Crystal & Space group & Functional & Result \\
\hline
rhombohedral NaAcTe₂ & R-3m, rhombohedral & r2SCAN+rVV10 & mean Bader basin volume (Na) 10.6 Å³; mean Bader basin volume (Ac) 27.4 Å³; mean Bader basin volume (Te) 53.6 Å³ \\
orthorhombic Fr₂PbTe₂ & Ibam, orthorhombic & r2SCAN+rVV10 & mean Bader basin volume (Fr) 49.1 Å³; mean Bader basin volume (Pb) 30.6 Å³; mean Bader basin volume (Te) 60.1 Å³ \\
tetragonal PaIrPd₂ & P4/mmm, tetragonal & r²SCAN & mean Bader basin volume (Pa) 17.3 Å³; mean Bader basin volume (Ir) 19.1 Å³; mean Bader basin volume (Pd) 16.2 Å³ \\
orthorhombic ZnAl₆ & Cmcm, orthorhombic & r²SCAN & mean Bader basin volume (Zn) 21.1 Å³; mean Bader basin volume (Al) 15.7 Å³ \\
orthorhombic Tl₂VBr₄ & Pbam, orthorhombic & r2SCAN+U+rVV10 & mean Bader basin volume (Tl) 32.0 Å³; mean Bader basin volume (V) 12.6 Å³; mean Bader basin volume (Br) 33.1 Å³ \\
monoclinic Rb₂NaAsO₄ & P2₁/m, monoclinic & r²SCAN & mean Bader basin volume (Rb) 25.6 Å³; mean Bader basin volume (Na) 8.3 Å³; mean Bader basin volume (As) 7.9 Å³; mean Bader basin volume (O) 18.0 Å³ \\
orthorhombic WFe₅Ir₆ & Immm, orthorhombic & r²SCAN & mean Bader basin volume (W) 12.5 Å³; mean Bader basin volume (Fe) 9.5 Å³; mean Bader basin volume (Ir) 17.1 Å³ \\
orthorhombic LaCo₂Si & Cmcm, orthorhombic & r²SCAN & mean Bader basin volume (La) 20.6 Å³; mean Bader basin volume (Co) 16.0 Å³; mean Bader basin volume (Si) 15.8 Å³ \\
triclinic AgSnF₆ & P-1, triclinic & r²SCAN & mean Bader basin volume (Ag) 15.2 Å³; mean Bader basin volume (Sn) 9.3 Å³; mean Bader basin volume (F) 15.3 Å³ \\
tetragonal Ba₃SrIn₄ & P4/mmm, tetragonal & r²SCAN & mean Bader basin volume (Ba) 31.5 Å³; mean Bader basin volume (Sr) 22.1 Å³; mean Bader basin volume (In) 46.6 Å³ \\
orthorhombic osmium tetrabromide & Pbca, orthorhombic & r2SCAN+rVV10 & mean Bader basin volume (Os) 15.5 Å³; mean Bader basin volume (Br) 30.7 Å³ \\
rhombohedral PdAu₂Bi₄ & R-3m, rhombohedral & r2SCAN+rVV10 & mean Bader basin volume (Pd) 19.8 Å³; mean Bader basin volume (Au) 24.3 Å³; mean Bader basin volume (Bi) 27.8 Å³ \\
monoclinic Mg₂Ni₂In₃ & C2/m, monoclinic & r²SCAN & mean Bader basin volume (Mg) 7.3 Å³; mean Bader basin volume (Ni) 21.6 Å³; mean Bader basin volume (In) 24.3 Å³ \\
orthorhombic LaCoAs₂ & Cmmm, orthorhombic & r²SCAN & mean Bader basin volume (La) 21.5 Å³; mean Bader basin volume (Co) 12.8 Å³; mean Bader basin volume (As) 24.1 Å³ \\
cubic NbFeRuAl & F-43m, cubic & r²SCAN & mean Bader basin volume (Nb) 12.6 Å³; mean Bader basin volume (Fe) 14.7 Å³; mean Bader basin volume (Ru) 21.4 Å³; mean Bader basin volume (Al) 6.3 Å³ \\
orthorhombic PdCu₁₄Zn & Amm2, orthorhombic & r²SCAN & mean Bader basin volume (Pd) 15.5 Å³; mean Bader basin volume (Cu) 11.6 Å³; mean Bader basin volume (Zn) 11.2 Å³ \\
Y3TeO7 & Cmcm & r²SCAN & mean Bader basin volume (Y) 12.6 Å³; mean Bader basin volume (Te) 11.1 Å³; mean Bader basin volume (O) 14.4 Å³ \\
monoclinic Ba₆Te₅ & C2/m, monoclinic & r2SCAN+rVV10 & mean Bader basin volume (Ba) 34.1 Å³; mean Bader basin volume (Te) 56.8 Å³ \\
monoclinic GdCuS₂ & P2₁/c, monoclinic & r²SCAN & mean Bader basin volume (Gd) 16.3 Å³; mean Bader basin volume (Cu) 12.5 Å³; mean Bader basin volume (S) 23.5 Å³ \\
hexagonal EuPd₂Al₃ & P6/mmm, hexagonal & r²SCAN & mean Bader basin volume (Eu) 19.1 Å³; mean Bader basin volume (Pd) 27.1 Å³; mean Bader basin volume (Al) 12.1 Å³ \\
tetragonal PZO & P4mm, tetragonal & r²SCAN & mean Bader basin volume (Pb) 21.6 Å³; mean Bader basin volume (Zr) 10.1 Å³; mean Bader basin volume (O) 13.8 Å³ \\
orthorhombic PuZn₃P₃ & Cmcm, orthorhombic & r²SCAN & mean Bader basin volume (Pu) 20.2 Å³; mean Bader basin volume (Zn) 14.4 Å³; mean Bader basin volume (P) 24.4 Å³ \\
tetragonal Rb₄SiTe₄ & P4₂/nmc, tetragonal & r2SCAN+rVV10 & mean Bader basin volume (Rb) 31.6 Å³; mean Bader basin volume (Si) 15.1 Å³; mean Bader basin volume (Te) 58.8 Å³ \\
tetragonal Cu₃GaS₄ & I-42m, tetragonal & r²SCAN & mean Bader basin volume (Cu) 13.0 Å³; mean Bader basin volume (Ga) 12.4 Å³; mean Bader basin volume (S) 23.0 Å³ \\